HSE06 + SOC gives BaSn2 (P-3m1) an intrinsic Seebeck coefficient at room temperature with DOS scattering of 88 μV K⁻¹, an intrinsic Seebeck coefficient at 600 K with DOS scattering of 78 μV K⁻¹ and an intrinsic Seebeck coefficient at 900 K with DOS scattering of 66 μV K⁻¹.
r2SCAN+U gives MgMnO₂ (R3̄m) a modulus of elasticity in shear of 94.0 GPa, an elastic modulus of 236 GPa, a Poisson ratio (ν) of 0.26, a ρ of 4.55 g/cm3, a bulk modulus of 162 GPa and an A^U of 0.18.